{"formula": "AlFeLa₂O₆", "sg": "R3̄", "case": "temperature: 300, mass of: Al, mass: 55.9", "xc": "Boltzmann equation in r2SCAN+U, with Al's mass set to 55.9", "remark": "without scattering by spins", "lattice thermal conductivity along the b axis at 300 K (BTE, r2SCAN+U) with the atomic mass of one element modified [W/m·K]": 3.25, "κ_L along c at 300 K (r2SCAN+U BTE, modified mass for one element) [W/m·K]": 3.94}